First-principles data

Cu₂I₆Np (space group No. 12)
functional: r2SCAN+U+rVV10
cell volume (18 atoms): 673.7 Å³
volume per atom: 37.43 Å³

HfSn3O8 (space group Immm)
functional: MACE-MPA-0+D3(BJ) (machine-learned potential)
cell volume: 298.4 Å³
number of formula units Z: 2

IrTc (space group No. 187)
functional: DFT-r2SCAN
cell volume (2 atoms): 28.18 Å³

MoN₂W (space group No. 25)
functional: DFT-PBEsol
cell volume: 40.20 Å³
number of formula units Z: 1
volume per atom: 10.05 Å³

CsKSSe (space group No. 156)
functional: DFT-r2SCAN
cell volume: 152.7 Å³
number of formula units Z: 1
volume per atom: 38.18 Å³

CuRuSc₂ (space group No. 123)
functional: DFT (LDA)
cell volume (Z = 1): 62.23 Å³

Ge₃PbSe₂Te₂ (space group No. 8)
functional: DFT-HSE06
cell volume: 438.1 Å³
number of formula units Z: 2

AgPd₂Zn (space group No. 123)
functional: DFT-HSE06
cell volume (4 atoms): 60.91 Å³

AlRe₂Ta (space group No. 225)
functional: DFT-r2SCAN
cell volume: 244.0 Å³
number of atoms in the cell: 16

Al5As4Sb (space group I-4)
functional: r2SCAN+D3(BJ)
cell volume: 475.8 Å³
number of formula units Z: 2
volume per atom: 23.79 Å³

La2Ru2SiGe (space group Imma)
functional: vdW-DF3-opt2
cell volume: 514.3 Å³
number of atoms in the cell: 24
volume per atom: 21.43 Å³

In₂Sn₂Te₃ (space group No. 166)
functional: r2SCAN+rVV10
cell volume (hexagonal axes, 21 atoms): 656.9 Å³
volume per atom: 31.28 Å³

Ge7Si3 (space group R3m)
functional: DFT-HSE06
cell volume (hexagonal axes): 660.3 Å³
number of atoms in the cell: 30

Ge₇P₁₆Si₅ (space group No. 1)
functional: DFT-PBE
cell volume: 599.6 Å³
number of formula units Z: 1

As₂GeK₂ (space group No. 72)
functional: DFT-HSE06
cell volume: 623.4 Å³
number of formula units Z: 4
volume per atom: 31.17 Å³

Cd₂SeTe₃Zn₂ (space group No. 42)
functional: PET-OMAD-S (machine-learned potential)
cell volume (32 atoms): 942.6 Å³